1. Ag4 In2 Sr3 (C2/m): r2SCAN mean Bader basin volume (Sr) 21.0 Å³, mean Bader basin volume (Ag) 30.8 Å³, mean Bader basin volume (In) 31.0 Å³
2. As1 Cu1 In2 Te2 (I-4m2), neutral Te-on-As antisite defect (Te_{As}), 30-atom simulation cell, with respect to the elemental phases: PBEsol+D3(BJ) (remark: doubtful: it includes the strain energy of another functional's geometry) formation energy 0.31 eV
3. Al4 O7 Zn1 (C2/c): r2SCAN bulk modulus 146 GPa
4. Tm2FeC4 (Ibam): r2SCAN field gradient Vzz (Fe) -7.81 ×10²¹ V/m², field gradient's asymmetry (Fe) 0.41
5. Ti4InN2S (P-6m2), Cd substituting for In, 1 in 4: vdW-DF3-opt1 density of states within about 0.4 eV of the Fermi level 0.485 states/eV per atom
6. ZnAu2F8 (P21/c), at 300 K: r2SCAN lattice thermal conductivity 1.3 W/(m K), isotopically pure lattice thermal conductivity 1.3 W/(m K), lattice thermal conductivity in 100 nm grains 1.1 W/(m K), lattice thermal diffusivity 0.53 mm²/s, isochoric heat capacity 2.48 MJ/(m³ K), heat capacity weighted anharmonic linewidth percent of frequency 4.6
7. Ni9In2Sn (P4/mmm), 119Sn Mössbauer spectrum: r2SCAN isomer shift against CaSnO3 or SnO2 (Sn) 1.40 mm/s, quadrupole splitting (Sn) 0.01 mm/s, field gradient Vzz (Sn) -0.148 ×10²¹ V/m², field gradient's asymmetry (Sn) 0.00
8. Y2Si3O3N4 melilite, negative charge carriers (e⁻): HSE06+SOC Seebeck coefficient at 300 K (doping 1e+18 per cm³) -437 μV/K, Seebeck coefficient at 300 K (doping 1e+19 per cm³) -244 μV/K, Seebeck coefficient at 300 K (doping 1e+20 per cm³) -87 μV/K, Seebeck coefficient at 300 K (doping 1e+21 per cm³) -21 μV/K
9. Ag1 Sn1 Sr1 Y1 (F-43m): r2SCAN absorption of a small sphere in water (400 to 700 nm) 16 μm²/μm³, absorption of a small sphere in water (700 to 1350 nm) 6.4 μm²/μm³
10. MnGa4Al (I4/mcm): r2SCAN states at the Fermi level per eV per atom of its element (Mn 3d) 0.74, states at the Fermi level per eV per atom of its element (Ga 4s) 0.055, states at the Fermi level per eV per atom of its element (Ga 4p) 0.30, states at the Fermi level per eV per atom of its element (Al 3p) 0.13
11. Al1 Co1 Si1 (F-43m): r2SCAN interband ε2 (0.5 eV) 46, interband ε2 (0.75 eV) 25, interband ε2 (1 eV) 14, interband ε2 (1.25 eV) 13, interband ε2 (1.5 eV) 18, interband ε2 (2 eV) 11
12. CsAgHfTe3 (P21/m): r2SCAN+rVV10 energy above hull 0.0 meV/atom, cohesive energy 3.96 eV/atom, density 6.59 g/cm³, formation energy with spin-orbit coupling -0.925 eV/atom